DFT results

[LDA] Cd5Hg2STe6 (Cm), -1.2% biaxial strain in the (001) plane (remark: doubtful: the gap is so narrow that the bands may be crossed or inverted): computed direct band gap = 0.056 eV